Computed values

According to r2SCAN+rVV10, AmIBr (Pnma) has an E_hull of 0.0 meV atom⁻¹, a cohesive energy of 3.75 eV/atom, a calculated density of 7.92 g cm⁻³ and a ΔHf (incl. SOC) of -1.802 eV/atom. At the rVV10 level, perovskite SrHfS3 (Pnma) shows a computed VBM–CBM gap of 1.50 eV. At the r2SCAN+U level, Pb2AcFeO6 (R3) shows an average volume of lead atoms by Bader partitioning of 18.0 Å3, an average volume of iron atoms by Bader partitioning of 8.2 Å3, an average volume of actinium atoms by Bader partitioning of 22.0 Å3 and an average volume of oxygen atoms by Bader partitioning of 14.5 Å3. According to r2SCAN+rVV10 with HSE06 band edges, a Pb_i center in B1 lead(II) telluride (in the growth limit that most favours this defect) has a formation energy in the +4 charge state with the Fermi level at the valence band maximum of 0.79 eV, a formation energy in the +3 charge state with the Fermi level at the valence band maximum of 0.64 eV, a formation energy in the +2 charge state with the Fermi level at the valence band maximum of 0.50 eV and a formation energy in the 0 charge state with the Fermi level at the valence band maximum of 2.60 eV. At the r2SCAN+U level, CsCeSn2Cl8 (P-1) shows a ΔE to next VB (same spin) of 0.83 eV and a ΔE to VB top of opposite spin of 0.82 eV. At the r2SCAN meta-GGA level, a dilute B solute on Si's site in orthorhombic MnCoSi (Pnma) (remark: with a chemical potential of -0.52 eV for the replaced atom) shows an enthalpy of solution from the pure element of 0.31 eV. According to r2SCAN meta-GGA, CuAl2-type dimanganese boride has a reflectivity (450 nm) of 53 %, a reflectivity (550 nm) of 57 %, a reflectivity (633 nm) of 56 % and a reflectivity (650 nm) of 56 %. According to r2SCAN+rVV10, melt-quenched amorphous silicon boron phosphorus oxide (B/(Si+B+P) = 0.37, P/(Si+B+P) = 0.12) (remark: a learned potential made the glass; this method failed its lab check; its conductivities tend to be low) has a κ at 300 K in the Allen-Feldman model of 0.767 W m-1 K-1 and a heat diffusivity at 300 K of 0.458 mm²/s.